First-principles data

crystal & space group & system & theory & result \\
\hline
cubic TbHg (100) deposited on cubic MgAl2O4 (100) & - & - & r²SCAN+rVV10 & minimum distance across the interface d_min 2.20 angstrom \\
C7H5NO5 & P-1 & -0.8% equibiaxial strain in (100) & DD-r²SCANH & calculated bandgap energy 5.1 eV \\
Na3CoO2 & P42/mnm & - & r²SCAN & calculated smallest direct gap 1.33 eV \\
IrNiPr2 & P21/m & - & r²SCAN & volumetric mass density 9.57 g/cm3; energy above the lowest-energy combination of other phases 8 meV per atom; density of states at the Fermi energy 0.64 per eV per atom \\